DFT results

* C14H28N2O12Zn (space group P-1), electrons: HSE06 + SOC (remark: The electrons are so heavy that they may hop rather than move in bands, which the calculation assumes) Seebeck coefficient at 900 K (doping 1e+18 per cm³) -711 μV/K, Seebeck coefficient at 900 K (doping 1e+19 per cm³) -512 μV/K, Seebeck coefficient at 900 K (doping 1e+20 per cm³) -312 μV/K, Seebeck coefficient at 900 K (doping 1e+21 per cm³) -93 μV/K
* Ti3SnO8 (space group No. 3), at a temperature of 300 K: r2SCAN frequency below which heat is carried (50%) 80 cm-1, frequency below which heat is carried (90%) 229 cm-1
* CoNiGeSi3 (space group No. 160): r2SCAN elastic constant C33 272.9 GPa, elastic constant C44 64.27 GPa, Poisson's ratio (Hill average) 0.305, longitudinal speed of sound in a polycrystal 6.678 km/s, transverse speed of sound in a polycrystal 3.540 km/s, elastic Debye temperature 498.9 K
* CsRbPb2I6 (space group No. 31): r2SCAN volume 45.4 Å³ per atom
* KGeAsSe3 (space group P21/m): r²SCAN+rVV10 shifted to the HSE06 gap theoretical onset above band gap 0.13 eV, direct absorption at 589 nm 13 per μm, efficiency of an ideal solar cell 0.5 μm thick by direct absorption 28.5 %
* Ba2UNiO6 (space group No. 225): HISS volume 14.3 Å³ per atom
* AcZnAsO (space group No. 129): r²SCAN shifted to the HSE06 gap refractive index at long wavelengths 2.87, electronic permittivity 8.23, refractive index at 589 nm 3.18, birefringence at long wavelengths 0.220, birefringence at 589 nm 0.364, onset of direct absorption at 1 per μm 2.69 eV
* MnPt9Sb2 (space group No. 123): r2SCAN site moments (Mn) 4.23 μB
* Ta2FeCoSnSb (space group R3m): HSE06 theoretical least direct gap 1.66 eV
* C2H20CuLi2N6O22P6 (space group P-1), (100) surface, ending in H2O over O: r²SCAN+rVV10 surface energy 0.25 J/m²
* Mg5Zn2 (space group C2/c): r2SCAN width of hyperbolic range 0.00 eV, mean interband ε2 from 800 to 2500 nm 72
* C16H24Cl4CuN2 (space group C2): r²SCAN+rVV10 shifted to the HSE06 gap refractive index at long wavelengths 1.68, electronic permittivity 2.81, refractive index at 589 nm 1.71, birefringence at long wavelengths 0.064, birefringence at 589 nm 0.070, Abbe number 28
* WTe2(001)/P(010): r²SCAN+rVV10 shortest distance across 3.54 Å, interface dipole -0.14 eV
* SrHfSi3O9 (space group No. 188), vacancy on the O sublattice (V_O), Wyckoff position 6k (0.42, 0.29, 0.25), at the defect's most favourable chemical potential limit: r²SCAN with HSE06 band edges (remark: further charges may be stable) formation energy with Fermi level in mid gap 1.18 eV
* Ge13Te10S3 (space group No. 146): HSE06 theoretical band gap 0.82 eV
* petedunnite (CaZnSi2O6) (space group C2/c), Si vacancy: HSE06 transition level below conduction band (+2/+1) 5.98 eV, transition level above valence band (+1/0) 1.48 eV, transition level below conduction band (+1/0) 4.69 eV, transition level above valence band (0/-1) 2.39 eV, transition level below conduction band (0/-1) 3.78 eV